{"compound": "CsRbOsF6", "space_group": "P312", "method": "r2SCAN meta-GGA", "separation of the valence-band edges of the two spin channels [eV]": 0.61}